Calculated properties

When ScGeS3 (C2/m) is calculated with r2SCAN+rVV10, the magnetic moment is 0.00 μB per formula unit. When FeCoPt (Imma) is calculated with r2SCAN meta-GGA, the magnetic moment is 5.2 μB per formula unit. When Ru3Co2Ag5 (R-3m) is calculated with DFT (PBEsol) (remark: another spin order may be lower), the magnetic moment is 5.50 μB per formula unit. We ran r2SCAN+rVV10 on Ga3AlO6 (P-1) and found that its magnetic moment is 0.00 μB per formula unit. We ran r2SCAN meta-GGA on Ac4Cu3TeO12 (P-1) and found that its magnetic moment is 1.0 μB per formula unit. We ran r2SCAN meta-GGA on LiCd2 (Cmcm) and found that its magnetic moment is 0.00 μB per formula unit. When Cu7O8 (Immm) is calculated with r2SCAN meta-GGA, the magnetic moment is 1.30 μB per formula unit. We ran DFT (PBEsol) on La4CoIr3Ge4 (I-42m) (remark: another spin order may be lower) and found that its magnetic moment is 0.60 μB per formula unit. We ran r2SCAN+rVV10 on Hg3SeF4 (Cc) and found that its magnetic moment is 0.00 μB per formula unit. When Ba2SrWO6 (R-3) is calculated with HSEsol, the magnetic moment is 0.00 μB per formula unit. We ran DFT (PBEsol) on Cr3Co4Ge2 (P-3m1) (remark: another spin order may be lower) and found that its magnetic moment is 6.92 μB per formula unit. When V3SnC (Cmcm) is calculated with r2SCAN meta-GGA, the magnetic moment is 0.00 μB per formula unit.